DFT-r2SCAN gives ZrPtGa (P-62m, No. 189) a total magnetic moment per formula unit of 0.00 μB.
mBEEF predicts that Gd2MoO6 (I-42m, No. 121) (remark: other calculations of this phase find no net moment) has a total magnetic moment per formula unit of 14.00 μB.
LAK gives Co7Ni (Pmm2) (remark: another spin order may be lower) a total magnetic moment per formula unit of 13.24 μB.
r2SCAN+U predicts that CuAuAl2O4 (P-6m2, No. 187) has a total magnetic moment per formula unit of 0.00 μB.